cubic CdS(110) with a tetragonal Hf5Te4(100) overlayer | r2SCAN+rVV10 | minimum distance across the interface d_min 2.61 Å | interface dipole -1.23 eV
P6/mmm HfB2(10-11) on Pm-3m KHgF3(110) | r2SCAN+rVV10 | minimum distance across the interface d_min 1.98 Å | interface dipole -0.18 eV
cubic CaSe(100) with a cubic ScPd3(100) overlayer | r2SCAN+rVV10 | minimum distance across the interface d_min 2.55 Å | interface dipole 1.51 eV
trigonal SnS2(0001) with a cubic LaB6(111) overlayer | r2SCAN+rVV10 | minimum distance across the interface d_min 2.01 Å | interface dipole -1.23 eV
sillenite Bi12SiO20(100) with a body-centered tetragonal In(110) overlayer | r2SCAN+rVV10 | minimum distance across the interface d_min 2.10 Å | interface dipole -0.193 eV
rhombohedral Bi2Te3(0001) with a cubic TaC(100) overlayer | r2SCAN+rVV10 | minimum distance across the interface d_min 3.07 Å
P4mm BaTiO3(210) on Pnma SnS(100) | r2SCAN+rVV10 | minimum distance across the interface d_min 2.15 Å
tetragonal AgYTe2(101) with a tetragonal TiH2(101) overlayer | r2SCAN+rVV10 | minimum distance across the interface d_min 1.91 Å | interface dipole -0.447 eV
orthorhombic Ag2BaSnS4(010) with a body-centered tetragonal In(110) overlayer, coincidence cell 3 | r2SCAN+rVV10 | minimum distance across the interface d_min 2.69 Å | interface dipole -0.420 eV
tetragonal ZrO2(001) with a body-centered tetragonal In(001) overlayer | r2SCAN+rVV10 | minimum distance across the interface d_min 2.43 Å | interface dipole -0.23 eV
half-Heusler NbFeSb(110) with a cubic FeRh(110) overlayer | r2SCAN+rVV10 | minimum distance across the interface d_min 2.59 Å | interface dipole 1.09 eV
Fm-3m Pd(110) on Fddd Sc2Se3(001) | r2SCAN+rVV10 | minimum distance across the interface d_min 2.56 Å | interface dipole 0.31 eV
cubic CsPbBr3(110) with a fcc Au(110) overlayer, coincidence cell 2 | r2SCAN+rVV10 | minimum distance across the interface d_min 2.57 Å | interface dipole 0.407 eV
4H SiC(11-20) with an orthorhombic NiGe(001) overlayer | r2SCAN+rVV10 | minimum distance across the interface d_min 1.99 Å | interface dipole -0.12 eV
chalcopyrite CuBS2(103) with a rhombohedral Ti2O3(0001) overlayer | r2SCAN+rVV10 | minimum distance across the interface d_min 2.34 Å | interface dipole -1.23 eV
cubic KCl(100) with a cubic TiN(100) overlayer | r2SCAN+rVV10 | minimum distance across the interface d_min 3.09 Å | interface dipole 0.636 eV